Computed values

According to r²SCAN, glassy germanium hafnium lead silicon oxide (Hf/(Ge+Hf+Pb+Si) = 0.25, Pb/(Ge+Hf+Pb+Si) = 0.2, Si/(Ge+Hf+Pb+Si) = 0.11) (remark: a learned potential made the glass) has a total dielectric constant (electronic + ionic) of 11.2.